DFT results

* SrAs3 (C2/m): DFT (PBE) unit-cell volume (16 atoms) 411.5 Å³
* CdRb4Sb2 (R-3m, #166): r2SCAN+rVV10 volume of the conventional unit cell (hexagonal axes) 1023 Å³, number of atoms in the cell 21
* Br4Na2Sn (Cmmm, #65): PET-OMat-S (machine-learned potential) unit cell volume (14 atoms) 458.2 Å³, volume per atom 32.73 Å³
* CuIr3 (Pm-3m, #221): PET-OMAD-S (machine-learned potential) cell volume V 54.27 Å³, number of formula units Z 1, volume per atom 13.57 Å³
* In2Mg3S6 (R3, #146): r2SCAN+rVV10 unit cell volume (hexagonal axes) 803.6 Å³, number of atoms in the cell 33
* Au4Tm (I4/m, #87): DFT (PBE) volume of the conventional unit cell (10 atoms) 191.2 Å³
* Ge3Pb2Sn (I-4m2, #119): DFT (PBE) cell volume 388.5 Å³, number of formula units Z 2, volume per atom 32.38 Å³
* Al2CFe2La2 (C2/m, #12): r2SCAN+rVV10 unit cell volume 262.2 Å³, number of atoms in the cell 14
* Cu4Sn2Sr (I4/mcm, #140): r2SCAN meta-GGA cell volume V 518.0 Å³, number of formula units Z 4
* rutile F2Fe (P4_2/mnm, #136): PET-OMATPES (a learned potential that was trained on r2SCAN), at its own relaxed structure and not DFT's cell volume (6 atoms) 72.12 Å³, volume per atom 12.02 Å³
* BiLi2SbSe4 (P2/m, #10): SCAN0 volume of the unit cell (8 atoms) 185.9 Å³
* GaOs3 (Fm-3m, #225): DFT (PBEsol) cell volume V 225.7 Å³, number of atoms in the cell 16
* CdS3Sb (P-1, #2): r2SCAN+rVV10 cell volume 235.2 Å³, number of formula units Z 2, volume per atom 23.52 Å³
* Ag3Sr (P6_3/mmc, #194): r2SCAN+SOC unit cell volume 196.0 Å³, number of formula units Z 2, volume per atom 24.49 Å³
* ordered Al0.5In0.5Te0.5S2.5 (P1, #1): PET-MAD-S 1.6 (machine-learned potential) (remark: doubtful: this method may have relaxed the cell to another structure than the given one) unit cell volume 219.8 Å³, number of atoms in the cell 8
* Cr2Ta5V (I4/mmm, #139): r2SCAN meta-GGA unit-cell volume (16 atoms) 253.2 Å³